r2SCAN gives Li2TaSbO6 in R3 an average volume per atom of 10 Å³/atom.

r2SCAN+rVV10 gives Ba₃LaLuS₆ in R3̄c an E_above_hull of 0.0 meV atom⁻¹, a cohesive energy of 5.59 eV/atom and a theoretical density of 4.97 g/cm^3.

r2SCAN gives TaWNi₁₄ in P4/mmm a distance between nearest nickel atoms of 2.46 Å, a nearest-neighbour bond length d(W–Ni) of 2.52 Å and a nearest-neighbour bond length d(Ta–Ni) of 2.53 Å.

r2SCAN+rVV10 gives the CdZnTe₂ (113̄) surface in Cm (terminated by CdZnTe₂ over CdZnTe₂) a surface energy γ̄ (mean of top and bottom surfaces) of 0.40 J m⁻² and a mean surface stress (fxx + fyy)/2 (tension positive) of 0.2 N/m.

r2SCAN predicts that HfNb5 in C2/m has an average volume per atom of 19 Å³/atom.

r2SCAN predicts that La₂CoP in Amm2 has a 11 component of the elastic stiffness tensor in Voigt notation of 98.5 GPa, a 12 component of the elastic stiffness tensor in Voigt notation of 49.9 GPa, a 13 component of the elastic stiffness tensor in Voigt notation of 32.9 GPa, a 22 component of the elastic stiffness tensor in Voigt notation of 105 GPa, a 23 component of the elastic stiffness tensor in Voigt notation of 40.2 GPa and a 33 component of the elastic stiffness tensor in Voigt notation of 70.5 GPa.

r2SCAN predicts that Na2LiCuF6 in P21/c has a copper 3d occupation number per atom of 8.7, a DOS-weighted average of E − E_VBM over occupied Cu 3d states of -3.13 eV, a fluorine 2p occupation number per atom of 5.7 and a DOS-weighted average of E − E_VBM over occupied F 2p states of -1.80 eV.

r2SCAN predicts that ScIrAl in Pnma has a ΔHf of -1.0 eV/atom.